First-principles data

According to r²SCAN, TmNi4As2 in #136 has an interband ε2 (3 eV) of 9.8 and an interband ε2 (5 eV) of 8.4.
According to r2SCAN with HSE06 band edges, a vacant N site (Va(N)) in ordered ZnSn0.5Si0.5N2 in #31 (Wyck. 2a, frac. coords. 0 0.68 0.33) has a unpaired electrons (charge +2) of 1 and a unpaired electrons (charge +1) of 0.00.
At the r2SCAN with HSE06 band edges level, Bi on Sb's site in Ag2BiSbSe4 in Imma (in the growth that favours it most) (remark: Its formation energy is below zero at every Fermi level, so either the crystal takes up this defect in bulk, or a competing phase that would limit it isn't listed) shows a formation energy with Fermi level in mid gap of -0.13 eV.
According to r²SCAN, TmMn6Sn6 in #191 (remark: 4f moments left out) has a log moment slope with log volume of 0.92 and a hydrostatic bulk modulus of 63.8 GPa.